First-principles data

We ran HSE06 hybrid DFT on rhombohedral NaPF₆ (sodium hexafluorophosphate) [R3̄] and found that its unit cell volume (hexagonal axes, 24 atoms) is 343.4 Å³.